formula & symmetry & functional & result \\
\hline
Cs1 Hf1 Li1 S3 & Cmcm & r2SCAN & magnitude of C$_{Q}$(Li) 0.028 MHz; highest pure quadrupole resonance frequency of lithium 0.015 MHz; hafnium electric field gradient (V$_{zz}$) 7.62 ×10²¹ V/m²; hafnium electric field gradient (EFG) asymmetry parameter 0.70; magnitude of C$_{Q}$(Hf) 621 MHz; highest pure quadrupole resonance frequency of hafnium 126 MHz \\
As3 Eu3 O1 Ta1 & Pnma & r²SCAN+rVV10 & magnitude of C$_{Q}$(O) 0.113 MHz; highest pure quadrupole resonance frequency of oxygen 0.031 MHz \\
Br6 Ce1 Na1 Rb2 & P2$_{1}$/c & r²SCAN+U & magnitude of C$_{Q}$(Na) 0.337 MHz; highest pure quadrupole resonance frequency of sodium 0.189 MHz \\
Ta2NiAs & Amm2 & r2SCAN & magnitude of C$_{Q}$(As) 26.7 MHz; highest pure quadrupole resonance frequency of arsenic 14.3 MHz \\
Cu2HfGa & P63/mmc & r2SCAN & magnitude of C$_{Q}$(Hf) 371 MHz; highest pure quadrupole resonance frequency of hafnium 79.4 MHz; gallium electric field gradient (V$_{zz}$) 6.63 ×10²¹ V/m²; gallium electric field gradient (EFG) asymmetry parameter 0.00; magnitude of C$_{Q}$(Ga) 27.4 MHz; highest pure quadrupole resonance frequency of gallium 13.7 MHz \\
Ge3 La2 Ni4 Sb1 & P$\bar{4}$m2 & r2SCAN & magnitude of C$_{Q}$(Sb) 266 MHz; highest pure quadrupole resonance frequency of antimony 79.7 MHz \\
Au1 Ba1 Cu1 Sn2 & I$\bar{4}$m2 & r2SCAN & magnitude of C$_{Q}$(Cu) 5.42 MHz; highest pure quadrupole resonance frequency of copper 2.71 MHz; tin electric field gradient (V$_{zz}$) 11.3 ×10²¹ V/m²; tin electric field gradient (EFG) asymmetry parameter 0.42 \\
Be2 Br6 Co1 & C2/c & r²SCAN+U+rVV10 & magnitude of C$_{Q}$(Co) 21.6 MHz; highest pure quadrupole resonance frequency of cobalt 4.57 MHz \\
Te6 Ti1 V2 & C2/m & r²SCAN+rVV10 & magnitude of C$_{Q}$(V) 5.39 MHz; highest pure quadrupole resonance frequency of vanadium 1.11 MHz \\
RbKRuF6 & P312 & r2SCAN & magnitude of C$_{Q}$(K) 3.64 MHz; highest pure quadrupole resonance frequency of potassium 1.82 MHz; ruthenium electric field gradient (V$_{zz}$) 25.4 ×10²¹ V/m²; ruthenium electric field gradient (EFG) asymmetry parameter 0.07; magnitude of C$_{Q}$(Ru) 282 MHz; highest pure quadrupole resonance frequency of ruthenium 84.6 MHz \\
Ba1 Ce1 Cu1 S2 Te1 & Cmcm & r²SCAN+rVV10 & magnitude of C$_{Q}$(S) 8.31 MHz; highest pure quadrupole resonance frequency of sulfur 4.17 MHz \\
In3 Mg10 Zn3 & P$\bar{6}$2m & r2SCAN & magnitude of C$_{Q}$(In) 154 MHz; highest pure quadrupole resonance frequency of indium 24.8 MHz \\
F6 In1 Pb1 Tl1 & Imma & r2SCAN & magnitude of C$_{Q}$(In) 255 MHz; highest pure quadrupole resonance frequency of indium 42.5 MHz \\
C$_{6}$H$_{16}$Br$_{4}$Cu$_{2}$N$_{2}$ & P2$_{1}$/c & r²SCAN+rVV10 & magnitude of C$_{Q}$(Cu) 8.57 MHz; highest pure quadrupole resonance frequency of copper 4.61 MHz \\
Cu3 Ge1 Zn1 & P$\bar{1}$ & r2SCAN & magnitude of C$_{Q}$(Ge) 27.2 MHz; highest pure quadrupole resonance frequency of germanium 4.32 MHz \\
K1 N2 Np1 & C2/m & r2SCAN & magnitude of C$_{Q}$(N) 0.340 MHz; highest pure quadrupole resonance frequency of nitrogen 0.303 MHz \\
NiVSe3 & Ama2 & r²SCAN+rVV10 & magnitude of C$_{Q}$(V) 1.47 MHz; highest pure quadrupole resonance frequency of vanadium 0.299 MHz \\
Ag1 Au1 La1 Sr1 & Amm2 & r2SCAN & magnitude of C$_{Q}$(La) 25.8 MHz; highest pure quadrupole resonance frequency of lanthanum 5.44 MHz; silver electric field gradient (V$_{zz}$) 5.18 ×10²¹ V/m² \\
Al3 Ni1 Sc2 & P6$_{3}$/mmc & r2SCAN & magnitude of C$_{Q}$(Al) 3.79 MHz; highest pure quadrupole resonance frequency of aluminum 1.10 MHz \\
Bi2 Mg1 Pt2 Zr1 & I$\bar{4}$2d & r2SCAN & magnitude of C$_{Q}$(Zr) 2.77 MHz; highest pure quadrupole resonance frequency of zirconium 0.830 MHz; bismuth electric field gradient (V$_{zz}$) -18.5 ×10²¹ V/m²; bismuth electric field gradient (EFG) asymmetry parameter 0.69; magnitude of C$_{Q}$(Bi) 189 MHz; highest pure quadrupole resonance frequency of bismuth 30.2 MHz \\
Cu1 Ni1 & P$\bar{6}$m2 & r2SCAN & magnitude of C$_{Q}$(Cu) 3.54 MHz; highest pure quadrupole resonance frequency of copper 1.77 MHz \\
Ba1 S3 Ta1 & P6$_{3}$/mmc & r2SCAN & magnitude of C$_{Q}$(Ta) 2371 MHz; highest pure quadrupole resonance frequency of tantalum 508 MHz; sulfur electric field gradient (V$_{zz}$) 0.91 ×10²¹ V/m²; sulfur electric field gradient (EFG) asymmetry parameter 0.60; magnitude of C$_{Q}$(S) 1.52 MHz; highest pure quadrupole resonance frequency of sulfur 0.806 MHz \\
Cl1 F6 Nb1 O2 & Pmmn & r²SCAN+rVV10 & magnitude of C$_{Q}$(Cl) 39.6 MHz; highest pure quadrupole resonance frequency of chlorine 19.9 MHz; oxygen electric field gradient (V$_{zz}$) -15.6 ×10²¹ V/m²; oxygen electric field gradient (EFG) asymmetry parameter 0.36; magnitude of C$_{Q}$(O) 9.66 MHz; highest pure quadrupole resonance frequency of oxygen 2.83 MHz \\
Co1 Cu1 La3 & P$\bar{1}$ & r2SCAN & magnitude of C$_{Q}$(Cu) 36.6 MHz; highest pure quadrupole resonance frequency of copper 19.3 MHz \\